- tetragonal HfIr2Zn (#123): r2SCAN (remark: elastically unstable) elastic constant (C11) 214 GPa, elastic constant (C12) 308 GPa, elastic constant (C13) 154 GPa, elastic constant (C33) 389 GPa, elastic constant (C44) 101 GPa, elastic constant (C66) 132 GPa
- monoclinic Ba3SnP3 (#14): r2SCAN+rVV10 elastic constant (C46) 1.2 GPa
- monoclinic Y6PtP2S3 (#12): r2SCAN elastic constant (C11) 171 GPa, elastic constant (C12) 37.7 GPa, elastic constant (C13) 41.4 GPa, elastic constant (C22) 159 GPa, elastic constant (C23) 73.5 GPa, elastic constant (C33) 152 GPa
- tetragonal ZrFe4Ge6 (#121): r2SCAN elastic constant (C11) 265 GPa, elastic constant (C12) 31.5 GPa, elastic constant (C13) 66.6 GPa, elastic constant (C33) 232 GPa, elastic constant (C44) 90.7 GPa, elastic constant (C66) 70.0 GPa
- orthorhombic SrLaAgTe2S (#63): r2SCAN+rVV10 elastic constant (C11) 81.8 GPa, elastic constant (C12) 31.3 GPa, elastic constant (C13) 27.9 GPa, elastic constant (C22) 72.9 GPa, elastic constant (C23) 30.4 GPa, elastic constant (C33) 86.7 GPa
- tetragonal SrCoP (#129): r2SCAN+rVV10 elastic constant (C11) 135 GPa, elastic constant (C12) 2.4 GPa, elastic constant (C13) 21.4 GPa, elastic constant (C33) 51.8 GPa, elastic constant (C44) 16.0 GPa, elastic constant (C66) 53.4 GPa
- tetragonal YPt3P (#99): r2SCAN elastic constant (C11) 256 GPa, elastic constant (C12) 141 GPa, elastic constant (C13) 138 GPa, elastic constant (C33) 314 GPa, elastic constant (C44) 65.3 GPa, elastic constant (C66) 98.7 GPa
- orthorhombic La3Co2Sn7 (#65): r2SCAN elastic constant (C11) 133 GPa, elastic constant (C12) 46.8 GPa, elastic constant (C13) 46.3 GPa, elastic constant (C22) 134 GPa, elastic constant (C23) 45.4 GPa, elastic constant (C33) 119 GPa
- Ca2MgRh4Ge3 (P-4m2): r2SCAN elastic constant (C11) 167 GPa, elastic constant (C12) 81.6 GPa, elastic constant (C13) 101 GPa, elastic constant (C33) 161 GPa, elastic constant (C44) 38.7 GPa, elastic constant (C66) 60.3 GPa
- Cu2CdO4 (I41/amd): r2SCAN (remark: elastically unstable) elastic constant (C11) 193 GPa, elastic constant (C12) 35.8 GPa, elastic constant (C13) 38.7 GPa, elastic constant (C33) 67.7 GPa, elastic constant (C44) 17.6 GPa, elastic constant (C66) -6.6 GPa
- monoclinic SbP2O7 (#14): r2SCAN elastic constant (C44) 25.7 GPa, elastic constant (C55) 35.6 GPa, elastic constant (C66) 31.9 GPa, elastic constant (C15) 15.3 GPa, elastic constant (C25) 2.5 GPa, elastic constant (C35) -6.2 GPa
- monoclinic SrPt2InSb (#11): r2SCAN elastic constant (C11) 132 GPa, elastic constant (C12) 63.8 GPa, elastic constant (C13) 82.9 GPa, elastic constant (C22) 129 GPa, elastic constant (C23) 89.6 GPa, elastic constant (C33) 131 GPa
- orthorhombic IrSi: r2SCAN elastic constant (C44) 132 GPa, elastic constant (C55) 105 GPa, elastic constant (C66) 100 GPa
- triclinic C4H7N5O (#2): r2SCAN+rVV10 elastic constant (C11) 34.5 GPa, elastic constant (C12) 18.9 GPa, elastic constant (C13) 19.7 GPa, elastic constant (C22) 40.2 GPa, elastic constant (C23) 12.3 GPa, elastic constant (C33) 33.1 GPa
- BaTa2S6 (C2/m): r2SCAN+rVV10 elastic constant (C46) 2.6 GPa
- rhombohedral CuNi2SbO6 (#146): r2SCAN+U elastic constant (C11) 323 GPa, elastic constant (C12) 142 GPa, elastic constant (C13) 129 GPa, elastic constant (C33) 282 GPa, elastic constant (C44) 92.8 GPa, elastic constant (C14) 2.3 GPa
- tetragonal Sr2PtAgN (#123): r2SCAN elastic constant (C11) 104 GPa, elastic constant (C12) 21.2 GPa, elastic constant (C13) 43.7 GPa, elastic constant (C33) 253 GPa, elastic constant (C44) 25.8 GPa, elastic constant (C66) 21.1 GPa
- tetragonal Sc2Bi (#129): r2SCAN elastic constant (C11) 110 GPa, elastic constant (C12) 51.7 GPa, elastic constant (C13) 34.9 GPa, elastic constant (C33) 151 GPa, elastic constant (C44) 34.1 GPa, elastic constant (C66) 59.8 GPa
- triclinic CoTe6O13 (#2): r2SCAN+U elastic constant (C44) 33.8 GPa, elastic constant (C55) 37.5 GPa, elastic constant (C66) 38.0 GPa, elastic constant (C14) 10.5 GPa, elastic constant (C15) -4.3 GPa, elastic constant (C16) 6.0 GPa
- K2Mn(SO4)2·2H2O (P-1): r2SCAN+U elastic constant (C24) -0.3 GPa, elastic constant (C25) -3.3 GPa, elastic constant (C26) -2.3 GPa, elastic constant (C34) 5.3 GPa, elastic constant (C35) -3.5 GPa, elastic constant (C36) -7.1 GPa
- MnNi2Pd (P4/mmm): r2SCAN elastic constant (C11) 252 GPa, elastic constant (C12) 142 GPa, elastic constant (C13) 143 GPa, elastic constant (C33) 234 GPa, elastic constant (C44) 127 GPa, elastic constant (C66) 118 GPa
- monoclinic Ca3LaRh (#12): r2SCAN elastic constant (C46) -0.2 GPa
- orthorhombic Th2S3 (#62): r2SCAN elastic constant (C44) 68.2 GPa, elastic constant (C55) 44.1 GPa, elastic constant (C66) 58.1 GPa
- Ti3Pd3Au2 (P4/mmm): r2SCAN elastic constant (C11) 202 GPa, elastic constant (C12) 183 GPa, elastic constant (C13) 128 GPa, elastic constant (C33) 269 GPa, elastic constant (C44) 58.7 GPa, elastic constant (C66) 104 GPa
- monoclinic V4Mo2Al3 (#12): r2SCAN elastic constant (C46) 6.7 GPa
- orthorhombic NbRu6Ga5 (#65): r2SCAN elastic constant (C11) 377 GPa, elastic constant (C12) 151 GPa, elastic constant (C13) 169 GPa, elastic constant (C22) 384 GPa, elastic constant (C23) 170 GPa, elastic constant (C33) 364 GPa
- hexagonal SrPtO3 (#186): r2SCAN elastic constant (C11) 108 GPa, elastic constant (C12) 32.2 GPa, elastic constant (C13) 29.2 GPa, elastic constant (C33) 274 GPa, elastic constant (C44) -0.5 GPa
- orthorhombic AgC3O4N (#61): r2SCAN elastic constant (C44) 20.6 GPa, elastic constant (C55) 12.2 GPa, elastic constant (C66) 11.7 GPa
- orthorhombic BiCuS3 (#62): r2SCAN elastic constant (C44) 21.8 GPa, elastic constant (C55) 12.3 GPa, elastic constant (C66) 13.8 GPa
- orthorhombic CoPt (#63): r2SCAN elastic constant (C44) 90.3 GPa, elastic constant (C55) 82.6 GPa, elastic constant (C66) 40.7 GPa
- orthorhombic Sr2InTiS5 (#36): r2SCAN and HSE06 elastic constant (C11) 111 GPa, elastic constant (C12) 27.0 GPa, elastic constant (C13) 31.5 GPa, elastic constant (C22) 72.6 GPa, elastic constant (C23) 35.4 GPa, elastic constant (C33) 75.7 GPa
- tetragonal Y5RhIn4 (#123): r2SCAN elastic constant (C11) 92.1 GPa, elastic constant (C12) 52.4 GPa, elastic constant (C13) 59.9 GPa, elastic constant (C33) 86.3 GPa, elastic constant (C44) 43.8 GPa, elastic constant (C66) 39.1 GPa